DFT results

We ran DFT (LDA) on ZrMn2Zn3 (P4/mmm) and found that its density of states N(E) averaged over approximately EF ± 0.4 eV is 0.720 states/eV per atom and its maximum site-projected spin moment is 3.189 Bohr magnetons.

When Cu5Au7 (C2/m) is calculated with DFT-r2SCAN, the electronic DOS at the Fermi energy is 0.27 per eV per atom.

When Mn2Ga3 (P4/m) is calculated with DFT-r2SCAN, the compression modulus is 90 GPa.

We ran DFT-r2SCAN on RbPdAlF6 (Pnma) (at 300 K) and found that its third-order force as a percentage of the second-order force for classical thermal displacements is 19, its percentage of the inverse lifetime of heat-carrying phonons due to four-phonon collisions is 21 and its coherence contribution to lattice thermal conductivity in percent is 41.

We ran r2SCAN + SOC on p-type carriers in BaSrTiO4 (I4mm) and found that its Seebeck coefficient S at T = 900 K and doping concentration 1e+18 cm⁻³ is 853 μV K⁻¹, its Seebeck coefficient S at T = 900 K and doping concentration 1e+19 cm⁻³ is 655 μV K⁻¹, its Seebeck coefficient S at T = 900 K and doping concentration 1e+20 cm⁻³ is 457 μV K⁻¹ and its Seebeck coefficient S at T = 900 K and doping concentration 1e+21 cm⁻³ is 261 μV K⁻¹.

We ran rMS-RPBEl on a Sb atom occupying a Sn lattice site (site 1 of 4) in Sn4GeS4Se (Cm) (1 in 12) (remark: doubtful: it includes the strain energy of another functional's geometry) and found that its substitutional energy is 1.04 eV.

We ran r2SCAN+rVV10 on a-In2O3–Ga2O3–ZnO–SnO2 (42.1 mol% In2O3, 16.7 mol% Ga2O3, 25.4 mol% ZnO, 15.9 mol% SnO2) (remark: a learned potential made the glass; this method failed its lab check; its conductivities tend to be low) and found that its AF thermal conductivity at room temperature is 0.804 W/m·K and its Dth at room temperature is 0.316 mm²/s.

When Cu8Ga (I4/mmm) is calculated with DFT-r2SCAN (remark: metallic, and in good metals electrons carry most of the heat), the Pugh's ratio B/G is 3.00, the longitudinal acoustic velocity is 5.00 km s⁻¹, the shear sound velocity is 2.40 km s⁻¹, the vm is 2.70 km s⁻¹, the ΘD is 354 K and the κph,min is 1.1 W/m·K.

We ran DFT-r2SCAN on La in Pd at 800 K and found that its ΔG_seg (bulk → GB) is -0.810 eV, its minimum segregation energy is -1.248 eV and its volume misfit of the solute atom is 13.741 Å^3.

When Pd3Pt (Cmmm) is calculated with DFT-r2SCAN, the shear elastic modulus is 60.3 GPa, the elastic modulus is 165 GPa, the negative ratio of transverse to axial strain is 0.37, the calculated density is 14.2 g/cm3, the inverse volume compressibility is 204 GPa and the universal anisotropy is 0.89.

We ran r2SCAN+rVV10 with HSE06 band edges on the Mg interstitial in alpha-GeTe (R3m) (in the growth that favours it most) (remark: further charges may be stable) and found that its E_form (EF at midgap) is 2.48 eV.

When Co3Al2Si3O12 (Ia-3d) is calculated with DFT (LDA), the ΔEf is -2.41 eV per atom.

When the neutral Fe vacancy in TiFeRuGe (F-43m) (Fe-rich) is calculated with DFT-r2SCAN, the E_f (unrelaxed) is 0.39 eV and the total magnetic moment change ΔM is 0.0 Bohr magnetons.

When the (100) surface of SnGe2O6 (C2/c) is calculated with DFT-r2SCAN, the surface energy is 0.86 J/m^2.

When W4Cr (I4/mmm) is calculated with DFT-r2SCAN, the calculated density is 17.36 g/cm3, the formation energy with respect to competing phases is 99 meV atom⁻¹, the cohesive energy Ec is 6.97 eV per atom and the total DOS at the Fermi energy is 0.45 per eV per atom.

We ran r2SCAN+rVV10 on Ag2HgGeTeS3 (Cm) and found that its hole effective mass along the b axis is 0.35 m0, its hole effective mass at 3° from the c* axis is 1.4 m0 and its effective mass of holes at 3° to the a-axis is 3.5 m0.

We ran DFT-r2SCAN on the (10-10) surface of Co2Rh (P63/mmc) and found that its surface energy is 2.34 J/m^2.

When the (100) surface of MoSb2O6 (P-1) (top layer Sb, then O and O) is calculated with DFT-r2SCAN, the directionally averaged tensile surface stress is -0.3 N/m.

We ran DFT-HSE06 on YSbV2O8 (I-4m2) and found that its lowest optical phonon frequency at Γ (imaginary shown as negative) is -126.0 cm^-1.

When a chemically disordered alloy of ZnGa1.25Al0.75O4 (Fd-3m) is calculated with DFT-HSE06, the calculated band gap in the presence of spin-orbit coupling is 4.91 eV.

When MgGa3Al (Cmce) is calculated with DFT-r2SCAN, the ħω_p (intraband, unscreened) is 5.47 eV, the minimum Drude plasma frequency over polarization directions is 5.40 eV, the position of the lowest plasmon resonance is 13.82 eV, the Q_LSP (−ε′/ε″) at 633 nm is 1.0, the percentage of solar radiation absorbed by an opaque slab is 18 % and the visible light transmittance of a 10 nm film is 8 %.

When orthorhombic Mo2C(111) on an orthorhombic W2C(111) substrate is calculated with r2SCAN+rVV10, the ideal work of separation (W_sep) is 6.91 J/m^2, the shortest distance across the interface is 2.09 Å and the contact potential difference Φ(Mo2C) − Φ(W2C) is -0.30 eV.

We ran DFT (LDA) on the (110) surface of CrSi (P4/nmm) (10.6 Å film) and found that its vacuum work function is 4.85 eV. When CrSi (P213) is measured, the work function is 3.47 eV (298 K).

When conduction electrons in MgGeN2 (I-42d) is calculated with r2SCAN + SOC, the Seebeck coefficient S at T = 600 K and doping concentration 1e+18 cm⁻³ is -407 μV K⁻¹, the Seebeck coefficient S at T = 600 K and doping concentration 1e+19 cm⁻³ is -217 μV K⁻¹ and the Seebeck coefficient S at T = 600 K and doping concentration 1e+20 cm⁻³ is -73 μV K⁻¹.

We ran r2SCAN+rVV10 on Pd(AsF6)2 (P-1) and found that its C45 is -3.1 GPa, its C46 is 0.4 GPa and its C56 is -3.1 GPa.

We ran r2SCAN+rVV10 on C11H8Br2 (P2_1) and found that its E above hull is 268 meV atom⁻¹, its cohesive energy Ec is 4.94 eV per atom and its calculated density is 2.00 g/cm3.

When La2Pt2Zn3 (C2/m) is calculated with DFT-r2SCAN, the electronic DOS at the Fermi energy is 0.45 per eV per atom.

We ran DFT-r2SCAN on Sc2MgB6 (R-3m) and found that its average volume per atom is 9.9 Å^3/atom.

We ran DFT-r2SCAN on ZrFeSi (Pnma) and found that its shear elastic modulus is 97.7 GPa, its elastic modulus is 241 GPa, its negative ratio of transverse to axial strain is 0.24, its calculated density is 6.29 g/cm3, its inverse volume compressibility is 152 GPa and its universal anisotropy is 0.51.

When Sr2Ni2Zn (R-3m) is calculated with r2SCAN+rVV10, the main component Vzz of the EFG tensor at Sr is -3.58 ×10²¹ V/m², the EFG asymmetry parameter η at the Sr site is 0.00, the magnitude of the Sr quadrupole coupling constant is 26.4 MHz, the highest NQR transition frequency for Sr is 4.40 MHz, the main component Vzz of the EFG tensor at Ni is 4.15 ×10²¹ V/m² and the EFG asymmetry parameter η at the Ni site is 0.00.

We ran r2SCAN+rVV10 on MgSe2 (Pnnm) and found that its compression modulus is 56 GPa.

When the (110) surface of MoO3 (Pna2_1) (top layer 2 O, then Mo2O3) is calculated with DFT-r2SCAN, the outward relaxation of surface O atoms relative to the slab center is 0.16 Å.